DFT results

Formula & Symmetry & Theory & Result \\
\hline
Pd₂₀AgAu₃ & I4/mmm & r2SCAN meta-GGA & volume of the unit cell (48 atoms) 735.7 Å³ \\
PbZn15Sn16O48 & R3 & r2SCANh & volume of the unit cell (hexagonal axes, Z = 3) 2714 Å³ \\
B5N2Sb2As & Cm & r2SCAN+SOC & volume of the unit cell (Z = 2) 235.2 Å³; volume per atom 11.76 Å³ \\
BBr3 & P63/m & PET-OMAD-S+D3(BJ) (machine-learned potential) & volume of the unit cell 220.1 Å³; number of atoms in the cell 8 \\